Calculated properties

[r²SCAN with spin–orbit coupling] HgZnS₂ (mercury zinc sulfide) in Cm, n-type carriers: (S²σ/τ)_max at T = 300 K = 1.3 ×10¹⁰ W/(m K² s), (S²σ/τ)_max at T = 600 K = 3.6 ×10¹⁰ W/(m K² s), (S²σ/τ)_max at T = 900 K = 6.6 ×10¹⁰ W/(m K² s)
[HSE06 with spin–orbit coupling] Lu₆WO₁₂ (lutetium tungsten oxide) in R3̄, n-type carriers (remark: The electrons are so heavy that they may hop rather than move in bands, which the calculation assumes): (S²σ/τ)_max at T = 300 K = 5.3 ×10¹⁰ W/(m K² s), (S²σ/τ)_max at T = 600 K = 3.7 ×10¹⁰ W/(m K² s), (S²σ/τ)_max at T = 900 K = 3.0 ×10¹⁰ W/(m K² s)
[HSE06 with spin–orbit coupling] ZnH2C4O4 in C2/c, electrons: (S²σ/τ)_max at T = 300 K = 9.5 ×10¹⁰ W/(m K² s), (S²σ/τ)_max at T = 600 K = 14 ×10¹⁰ W/(m K² s), (S²σ/τ)_max at T = 900 K = 16 ×10¹⁰ W/(m K² s)
[HSE06 with spin–orbit coupling] B1 titanium carbide, n-type carriers: (S²σ/τ)_max at T = 300 K = 0.37 ×10¹⁰ W/(m K² s), (S²σ/τ)_max at T = 600 K = 1.6 ×10¹⁰ W/(m K² s), (S²σ/τ)_max at T = 900 K = 4.0 ×10¹⁰ W/(m K² s)
[r²SCAN with spin–orbit coupling] CaLaAgF₆ (calcium lanthanum silver fluoride) in P3, n-type carriers: (S²σ/τ)_max at T = 300 K = 3.5 ×10¹⁰ W/(m K² s), (S²σ/τ)_max at T = 600 K = 9.3 ×10¹⁰ W/(m K² s), (S²σ/τ)_max at T = 900 K = 16 ×10¹⁰ W/(m K² s)
[HSE06 with spin–orbit coupling] C₂H₆BaN₈O₄ in C2/c, holes (remark: The holes are so heavy that they may hop rather than move in bands, which the calculation assumes): (S²σ/τ)_max at T = 300 K = 8.0 ×10¹⁰ W/(m K² s), (S²σ/τ)_max at T = 600 K = 9.8 ×10¹⁰ W/(m K² s), (S²σ/τ)_max at T = 900 K = 10 ×10¹⁰ W/(m K² s)
[r²SCAN with spin–orbit coupling] Tb-Au-Sn compound TbAuSn in P6₃mc, n-type carriers (remark: The undoped crystal's own electrons and holes change the coefficient by 10 μV/K or more up to 10²¹ per cm³ at 300 K, up to 10²¹ at 600 K and up to 10²¹ at 900 K, and the second set's often at heavier doping and lower temperature too. Those values hang on the overlap, and on giving electrons and holes the same relaxation time. r2SCAN can close a real gap. In the DFT code and without spin-orbit coupling, HSE06 gives these bands no gap): (S²σ/τ)_max at T = 300 K = 6.5 ×10¹⁰ W/(m K² s), (S²σ/τ)_max at T = 600 K = 17 ×10¹⁰ W/(m K² s), (S²σ/τ)_max at T = 900 K = 23 ×10¹⁰ W/(m K² s)
[r²SCAN with spin–orbit coupling] In₄S₃ (indium sulfide) in Pnnm, n-type carriers (remark: The undoped crystal's own electrons and holes change the coefficient by 10 μV/K or more up to 10¹⁸ per cm³ at 900 K, and the second set's often at heavier doping and lower temperature too. Those values hang on the gap, and on giving electrons and holes the same relaxation time. r2SCAN usually makes a gap too narrow. HSE06 gives these bands a gap of 1.03 eV): (S²σ/τ)_max at T = 300 K subject to abs(S) ≥ 100 μV/K = 2.4 ×10¹⁰ W/(m K² s), (S²σ/τ)_max at T = 600 K subject to abs(S) ≥ 100 μV/K = 17 ×10¹⁰ W/(m K² s)